Calculated properties

Formula & Space group & experimental value & Functional & Result \\
\hline
chalcopyrite P2SnZn & - & electronic permittivity = 8.08 (chalcopyrite, 300 K) & r²SCAN shifted to the HSE06 gap & long-wavelength limit of the optical refractive index n∞ 3.14; high-frequency relative permittivity 9.88; optical constant n at 589 nm 3.66; Δn (long-wavelength limit) 0.022; birefringence value (Δn) at λ = 589 nm 0.026; direct optical absorption onset E_onset at 1 μm⁻¹ 1.72 eV \\
AgCd2GaS2Se2 & Cm, no. 8 & - & r²SCAN+rVV10 shifted to the HSE06 gap & long-wavelength limit of the optical refractive index n∞ 2.55; high-frequency relative permittivity 6.49; optical constant n at 589 nm 2.58; Δn (long-wavelength limit) 0.019; birefringence value (Δn) at λ = 589 nm 0.286; direct optical absorption onset E_onset at 1 μm⁻¹ 1.03 eV \\
AsCeNZn & R-3m, no. 166 & - & r²SCAN shifted to the HSE06 gap & long-wavelength limit of the optical refractive index n∞ 3.83; high-frequency relative permittivity 14.7; optical constant n at 589 nm 4.25; Δn (long-wavelength limit) 0.334; birefringence value (Δn) at λ = 589 nm 0.642; direct optical absorption onset E_onset at 1 μm⁻¹ 1.14 eV \\
Br6CdHgNa2 & R3, no. 146 & - & r²SCAN+rVV10 shifted to the HSE06 gap & long-wavelength limit of the optical refractive index n∞ 2.01; high-frequency relative permittivity 4.05; optical constant n at 589 nm 2.13; Δn (long-wavelength limit) 0.001; birefringence value (Δn) at λ = 589 nm 0.014; direct optical absorption onset E_onset at 1 μm⁻¹ 2.73 eV \\
AgMnO4 & P21/c, no. 14 & - & r²SCAN shifted to the HSE06 gap & long-wavelength limit of the optical refractive index n∞ 2.99; high-frequency relative permittivity 8.92; optical constant n at 589 nm 3.54; Δn (long-wavelength limit) 0.298; birefringence value (Δn) at λ = 589 nm 1.102; direct optical absorption onset E_onset at 1 μm⁻¹ 1.48 eV \\
F2O2Te & P4/mmm, no. 123 & - & r²SCAN+rVV10 shifted to the HSE06 gap & long-wavelength limit of the optical refractive index n∞ 1.53; high-frequency relative permittivity 2.34; optical constant n at 589 nm 1.55; Δn (long-wavelength limit) 0.069; birefringence value (Δn) at λ = 589 nm 0.081; direct optical absorption onset E_onset at 1 μm⁻¹ 3.75 eV \\
Ba2Ga3Te6O16F5 & P4/mbm & - & r²SCAN shifted to the HSE06 gap & long-wavelength limit of the optical refractive index n∞ 1.91; high-frequency relative permittivity 3.66; optical constant n at 589 nm 1.96; Δn (long-wavelength limit) 0.038; birefringence value (Δn) at λ = 589 nm 0.040; Abbe number Vd 31 \\
K2MgSiTe4 & I-42m, no. 121 & - & r²SCAN+rVV10 shifted to the HSE06 gap & long-wavelength limit of the optical refractive index n∞ 2.44; high-frequency relative permittivity 5.94; optical constant n at 589 nm 2.64; Δn (long-wavelength limit) 0.173; birefringence value (Δn) at λ = 589 nm 0.225; direct optical absorption onset E_onset at 1 μm⁻¹ 2.77 eV \\